## Sr5N2S2 [C2/m]
r2SCAN results
unit-cell volume (Z = 2): 455.3 Å³

## CeCdCuO4 [I4mm]
SevenNet-0 (machine-learned potential) results
unit-cell volume (14 atoms): 179.9 Å³